SevenNet-l3i5 (machine-learned potential) gives monoclinic Ag₂Co₃Ir in P2/m a lowest q = 0 optical phonon frequency ν_opt (minus sign if imaginary) of -37.19 cm^-1.
r²SCAN gives rhombohedral Cu₂La₃Zn₇ in R3̄m a real dielectric function ε1(633 nm) of -8.2 and an absorptive part ε2 of the complex permittivity for 633 nm light of 21.
HSE gives tetragonal CrK₃O₈ in I4̄2m a total magnetic moment per atom of 0.08 μ_B/atom.
r²SCAN+rVV10 gives orthorhombic As₄Ca₃ in Fdd2 an average on-site IFC (Ca) of 73 N/m and an average on-site IFC (As) of 101 N/m.
GGA-PBEsol predicts that tetragonal AsCs₂F₅ in I4mm has a second-order elastic constant C33 of 31.11 GPa, a second-order elastic constant C44 of 6.70 GPa, a Poisson's ratio (Voigt–Reuss–Hill average) of 0.321, a speed of sound (longitudinal, polycrystalline) of 2.530 km s⁻¹, a polycrystalline transverse sound velocity of 1.299 km s⁻¹ and an elastic-constant Debye temperature TD of 153.9 K.
r²SCAN with HSE06's shift predicts that glassy Ge₂₉Si₂₄Te₃₁Se₁₆ (remark: a learned potential made the glass) has a n (λ = 1550 nm) of 3.739.
r²SCAN predicts that monoclinic HfIrTi₄ in C2/m (remark: metallic, and in good metals electrons carry most of the heat) has a B/G ratio of 1.96, a speed of longitudinal sound waves of 5.11 km s⁻¹, a vt of 2.81 km s⁻¹, a mean acoustic wave velocity of 3.14 km s⁻¹, a ΘD of 362 K and a κL,min of 0.90 W/(m·K).
r²SCAN with HSE06 band edges gives Si incorporated on the N sublattice (Si_N) in cubic indium nitride (at the chemical potentials of the host's decomposition phases) (remark: further charges may be stable) an E_f(q = 0, EF = E_VBM) of 3.48 eV.